r²SCAN gives Ag2ScAsSe4 (Imma) (remark: has imaginary modes) a most imaginary phonon frequency of -107 cm-1. r²SCAN predicts that barium metatantalate (P4/mmm) (remark: has imaginary modes) has a most imaginary phonon frequency of -43 cm-1, a highest phonon frequency of 999 cm-1 and a highest longitudinal phonon frequency at gamma of 997 cm-1. r²SCAN gives NiSi64 (P-43m) (remark: has imaginary modes) a most imaginary phonon frequency of -39 cm-1 and a highest phonon frequency of 515 cm-1. r²SCAN gives La4AuO7 (C2/m) (remark: has imaginary modes) a most imaginary phonon frequency of -273 cm-1. r²SCAN gives CuTaO3 (Pnma) (remark: has imaginary modes) a most imaginary phonon frequency of -29 cm-1 and a highest phonon frequency of 855 cm-1.